Simulation summary

compound  theory  result
CuGaS<sub>2</sub>–39% CuAlS<sub>2</sub> solid solution with 10^19 cm⁻³ Mg doping, grown at 400 °C (Cu share 1, anion share 1)  VASP (PBEsol)  base-10 logarithm of the hole concentration per cm³ 20.13; compensating charge density (log10 of the value in cm⁻³) 16.66; supersaturation in energy terms 0.0808 eV
GaAs doped to 10^16.6 cm⁻³ with zinc, grown at 600 °C in 10^−1 bar of hydrogen with the anion chemical potential a fraction 0.5 of the way from the anion-poor to the anion-rich limit, and subsequently annealed at 450 °C  HSE (33% exact exchange) defect energies with PBEsol corrections in mass action  base-10 logarithm of the hole concentration per cm³ 16.59
ZnTe containing 10^19.66 P atoms/cm³, grown at 1000 °C and anion richness 0.22 (0 = anion-poor, 1 = anion-rich)  HSE (33% exact exchange) defect energies in mass action  base-10 logarithm of the hole concentration per cm³ 19.62
CdTe with 10% ZnTe, doped with 10^20.6 cm⁻³ Li, grown at 1000 °C with anion share 1 and 10^0 bar of hydrogen, annealed at 600 °C  VASP (PBEsol)  base-10 logarithm of the hole concentration per cm³ 20.08; acceptor ionization energy 0.0493 eV; compensating charge density (log10 of the value in cm⁻³) 19.84; log10 dopant solubility [cm^-3] 21.39; supersaturation in energy terms -0.136 eV
crystal of germanium grown at 700 °C with gallium impurities at a density of 10^19.45 cm⁻³  Ours   (r2SCAN)  base-10 logarithm of the hole concentration per cm³ 19.45; log10 dopant solubility [cm^-3] 20.82; supersaturation in energy terms -0.755 eV
CuGaO<sub>2</sub> grown at 1100 °C (anion share 1, Cu share 1) with Mg at a doping level of 10^16.6 cm⁻³  Ours   (r2SCAN)  base-10 logarithm of the hole concentration per cm³ 20.16; acceptor ionization energy 0.452 eV; compensating charge density (log10 of the value in cm⁻³) 16.17
MoS<sub>2</sub> containing 10^20.5 Ta atoms/cm³, grown at 1100 °C and anion richness 0.9 (0 = anion-poor, 1 = anion-rich)  HSE06 defect energies with mass action  base-10 logarithm of the hole concentration per cm³ 20.50; log10 dopant solubility [cm^-3] 20.78; supersaturation in energy terms -0.203 eV
WS<sub>2</sub> containing 10^20.4 Nb atoms/cm³, grown at 1000 °C and anion richness 0.85 (0 = anion-poor, 1 = anion-rich)  Ours   (r2SCAN)  base-10 logarithm of the hole concentration per cm³ 20.40; supersaturation in energy terms -0.289 eV
(GaAs)_(1−x)(InAs)_x with x = 20% (Be doping 10^20.6 cm⁻³, Se co-doping 10^19.7 cm⁻³, growth temp. 900 °C, anion share 0.8)  VASP (PBEsol with hybrid band edges)  base-10 logarithm of the hole concentration per cm³ 20.22; acceptor ionization energy 0.0191 eV; compensating charge density (log10 of the value in cm⁻³) 19.98; supersaturation in energy terms 0.152 eV
hexagonal 4H-SiC grown at T = 1700 °C (anion share 1) and doped to 10^17.5 cm⁻³ with aluminum and to 10^17.2 cm⁻³ with tin  HSE06 defect energies in mass action  base-10 logarithm of the hole concentration per cm³ 16.71; log10 dopant solubility [cm^-3] 19.64; supersaturation in energy terms 0.308 eV
SnS containing 10^19.7 Na atoms/cm³, grown at 400 °C and anion richness 1 (0 = anion-poor, 1 = anion-rich)  VASP (PBEsol with hybrid band edges)  base-10 logarithm of the hole concentration per cm³ 19.70; acceptor ionization energy 0.00140 eV; compensating charge density (log10 of the value in cm⁻³) 13.48; supersaturation in energy terms -0.0994 eV
GaP doped to 10^17.45 cm⁻³ with zinc, grown at 550 °C in 10^−1 bar of hydrogen with the anion chemical potential a fraction 0.45 of the way from the anion-poor to the anion-rich limit, and subsequently annealed at 550 °C  VASP (PBEsol)  base-10 logarithm of the hole concentration per cm³ 17.40; supersaturation in energy terms -0.737 eV
GaSb doped with zinc (10^19.65 cm⁻³) and tellurium (10^17.55 cm⁻³) and annealed at 400 °C following growth at 525 °C in 10^−1 bar of hydrogen with anion share 1  VASP (PBEsol with hybrid band edges)  base-10 logarithm of the hole concentration per cm³ 19.65; compensating charge density (log10 of the value in cm⁻³) 17.23; log10 dopant solubility [cm^-3] 20.35; supersaturation in energy terms -0.257 eV
AlSb, doped with 10^18.35 cm⁻³ Zn, grown at 600 °C with anion share 0.55  Ours   (r2SCAN)  base-10 logarithm of the hole concentration per cm³ 18.25; acceptor ionization energy 0.0334 eV; supersaturation in energy terms -0.695 eV
Be-doped (10^18.85 cm⁻³) GaAs alloyed with 40% GaSb and grown at 650 °C with an anion share of 0.5  VASP (PBEsol with hybrid band edges)  base-10 logarithm of the hole concentration per cm³ 18.85; compensating charge density (log10 of the value in cm⁻³) 14.28; supersaturation in energy terms -0.347 eV
ZnSe containing 10^16.5 N atoms/cm³, grown at 900 °C and anion richness 1 (0 = anion-poor, 1 = anion-rich)  VASP (PBEsol)  base-10 logarithm of the hole concentration per cm³ 17.98; acceptor ionization energy 0.0820 eV; compensating charge density (log10 of the value in cm⁻³) 15.42; supersaturation in energy terms 0.660 eV